PBEsol run on Ge2Hf3SiZr3 (P-62m) finished: volume of the conventional unit cell = 173.1 Å³, number of atoms in the cell = 9, volume per atom = 19.23 Å³
r2SCAN+D3(BJ) run on La2PbI2 (R-3m) finished: volume of the conventional unit cell (hexagonal axes) = 610.1 Å³, number of formula units Z = 3, volume per atom = 40.67 Å³
r2SCAN run on B4CrZr (Pbam) finished: volume of the conventional unit cell = 217.2 Å³, number of atoms in the cell = 24
r2SCAN run on Au3Ca3Sn (C2/m) finished: volume of the conventional unit cell (28 atoms) = 708.1 Å³
PBEsol run on CdS2Zn (R3m) finished: volume of the conventional unit cell (hexagonal axes) = 524.6 Å³, number of atoms in the cell = 24
PBE run on Co9Pd (Amm2) finished: volume of the conventional unit cell = 227.4 Å³, number of formula units Z = 2
PBE run on cubic Ag2O (Pn-3m) finished: volume of the conventional unit cell = 111.3 Å³, number of atoms in the cell = 6
r2SCAN run on BaMgO5Y2 (Immm) finished: volume of the conventional unit cell (Z = 2) = 247.5 Å³
HSE06+D3 run on NNaSn (P6_3mc) finished: volume of the conventional unit cell (Z = 2) = 98.46 Å³
RPBE run on wurtzite GaN (P63mc) finished: volume of the conventional unit cell (4 atoms) = 48.72 Å³
r2SCAN+rVV10 run on cesium strontium bromide (I4/mcm) finished: volume of the conventional unit cell = 798.2 Å³, number of atoms in the cell = 20, volume per atom = 39.91 Å³
PBE run on Y2HfGeO7 (Cm) finished: volume of the conventional unit cell = 564.8 Å³, number of atoms in the cell = 44
PBEsol run on CaCu (Pm-3m) finished: volume of the conventional unit cell (Z = 1) = 42.80 Å³
PBEsol run on La5Nb2O12 (C2/m) finished: volume of the conventional unit cell = 580.1 Å³, number of atoms in the cell = 38
MACE-MPA-0 (machine-learned potential) run on SnMgO2 (Pm) finished: volume of the conventional unit cell (12 atoms) = 201.6 Å³
PET-OMAD-S (machine-learned potential) run on Ge2HfSi2Ti (F222) finished: volume of the conventional unit cell = 376.0 Å³, number of formula units Z = 4
PBEsol+D3(BJ) run on silicon ditelluride (I4/mcm) finished: volume of the conventional unit cell = 385.7 Å³, number of atoms in the cell = 12
MS0 run on MoNbSi8W2 (Cmmm) finished: volume of the conventional unit cell = 327.7 Å³, number of formula units Z = 2
r2SCAN+SOC run on CuHf2IrTi2 (P4/mmm) finished: volume of the conventional unit cell (Z = 1) = 101.2 Å³, volume per atom = 16.87 Å³
r2SCAN run on ZrTaPtZn (P4mm) finished: volume of the conventional unit cell (Z = 1) = 69.55 Å³, volume per atom = 17.39 Å³
PET-OMAD-S (machine-learned potential) run on fluorite-type In2Pt finished: volume of the conventional unit cell = 259.0 Å³, number of formula units Z = 4
r2SCAN run on Fr3H6Ir (Fm-3m) finished: volume of the conventional unit cell (40 atoms) = 800.4 Å³, volume per atom = 20.01 Å³
r2SCAN+rVV10 run on mercury indium selenide (I-4) finished: volume of the conventional unit cell (14 atoms) = 399.7 Å³, volume per atom = 28.55 Å³
BEEF-vdW run on Ge2MnNiY (F222) finished: volume of the conventional unit cell = 341.9 Å³, number of formula units Z = 4